Calculated properties

WRhPt$_{2}$ [#119] by DFT (r2SCAN) -> cell volume (8 atoms) 118.6 Å³
CeGdSbI2 [P3m1] by r²SCAN+rVV10 -> volume of the unit cell 183.9 Å³, number of atoms in the cell 5
Al$_{2}$GaSb$_{2}$As [#107] by DFT (r2SCAN) -> unit cell volume (Z = 2) 263.8 Å³
In$_{4}$PSb$_{3}$ [#160] by DFT (r2SCAN) -> conventional cell volume (hexagonal axes) 786.7 Å³, number of formula units Z 3
La3FeO [Pm-3m] by DFT (r2SCAN) -> unit cell volume (5 atoms) 126.4 Å³
InPS$_{4}$ [#23] by HSE06+D3 (remark: doubtful: it relaxed to a cell whose proportions differ from the given one's by over 8%) -> volume of the conventional unit cell 326.5 Å³, number of formula units Z 2
CaLaZnCu [#156] by vdW-DF-C09 -> cell volume V (4 atoms) 99.97 Å³
Pd$_{4}$GeSi$_{3}$ [#146] by PET-OMat-S (machine-learned potential) -> unit cell volume (hexagonal axes) 359.8 Å³, number of atoms in the cell 24, volume per atom 14.99 Å³
V$_{2}$RhC [#160] by DFT (LDA) -> cell volume V (hexagonal axes, Z = 3) 131.4 Å³, volume per atom 10.95 Å³
ZrSnSe4 [P-3m1] by MACE-MPA-0+D3(BJ) (machine-learned potential) -> volume of the conventional unit cell (12 atoms) 301.6 Å³
Ag5ClF4 [I4/m] by DFT (r2SCAN) -> cell volume V (20 atoms) 318.2 Å³
Cs$_{2}$MgS$_{3}$ [#12] by r²SCAN+rVV10 -> unit-cell volume (24 atoms) 735.1 Å³
Ag$_{4}$Cu$_{8}$PtP$_{3}$S$_{16}$ [#1] by DFT (r2SCAN) -> conventional cell volume (Z = 1) 598.1 Å³, volume per atom 18.69 Å³
Ba2CuO2Cl2 [I4/mmm] by r²SCAN+rVV10 -> conventional cell volume 274.0 Å³, number of atoms in the cell 14
Cu8Ga3 [C2/m] by DFT (r2SCAN) -> unit cell volume 269.1 Å³, number of atoms in the cell 22
ZnRuAs [#129] by HSEsol -> volume of the unit cell (Z = 2) 92.30 Å³, volume per atom 15.38 Å³
LiAgSiSSe$_{2}$ [#4] by DFT-PBEsol -> unit-cell volume (Z = 2) 262.8 Å³
NiCoSe$_{4}$ [#12] by r²SCAN+rVV10 -> cell volume V 214.6 Å³, number of atoms in the cell 12
ScInN$_{2}$ [#129] by DFT-PBEsol -> volume of the conventional unit cell 94.73 Å³, number of formula units Z 2, volume per atom 11.84 Å³
AgIn$_{2}$AsS$_{2}$ [#119] by HSEsol -> volume of the unit cell 301.3 Å³, number of formula units Z 2
InGa$_{4}$PN$_{3}$Sb [#8] by DFT (r2SCAN) -> volume of the conventional unit cell 331.6 Å³, number of atoms in the cell 20, volume per atom 16.58 Å³
Hf$_{3}$Zr$_{2}$NbN$_{6}$ [#156] by DFT-PBEsol -> unit-cell volume 136.3 Å³, number of atoms in the cell 12
AuAlS2 [P3m1] by hybrid DFT (HSE06) -> unit cell volume (Z = 1) 72.56 Å³
TaNi$_{2}$Ga [#123] by vdW-DF-C09 -> cell volume 51.55 Å³, number of formula units Z 1, volume per atom 12.89 Å³